First-principles data

We ran r²SCAN+rVV10 on the (010) surface of Rb2TeSe2 [Cmc21] (ending in Te over 2 Se) and found that its surface energy is 0.4 J/m².
We ran PBEsol on hexagonal GaInAg₂Ti₂ [P-6m2] and found that its lowest optical phonon at the zone centre (negative if imaginary) is 50.94 cm⁻¹, its resistivity from phonons at 300 K (in the basal plane) is 108.9 μΩ cm, its resistivity from phonons at 300 K (along c) is 19.27 μΩ cm, its electron-phonon coupling constant λ is 0.474 and its electrons' mean free path at 300 K is 2.739 nm.
When orthorhombic HfY₃As₄ [Cmmm] is calculated with r²SCAN, the colour CIELAB (L*) is 67, the colour CIELAB (a*) is -2, the colour CIELAB (b*) is -3 and the colour CIELAB (C*) is 3.
When triclinic C₉H₇I₂Mo [P-1] is calculated with r²SCAN+rVV10, the bulk modulus is 11 GPa.